Simulation summary

1. TiScSbO6 (space group P-31c, No. 163), N incorporated on the O sublattice (N_O), at the allowed chemical potentials that minimize its formation energy: r2SCAN with HSE06 band edges (remark: further charges may be stable) formation energy with Fermi level at valence band top (charge +2) 0.14 eV, formation energy with Fermi level at valence band top (charge +1) 1.97 eV, formation energy with Fermi level at valence band top (charge 0) 3.63 eV, formation energy with Fermi level at valence band top (charge -1) 5.89 eV